First-principles data

Formula, Theory, Remark, Thermal conductivity (electronic + lattice) at room temperature [W/(m·K)], κel(300 K) [W/(m·K)], Lattice component of the thermal conductivity at room temperature [W/(m·K)]
amorphous Si33W67, r2SCAN meta-GGA, a learned potential made the glass; this method failed its lab check, 4.57, 4.08, 0.49
amorphous La24W76, r2SCAN meta-GGA, a learned potential made the glass; the alloy has partly unmixed; this method failed its lab check, 5.22, 4.83, 0.39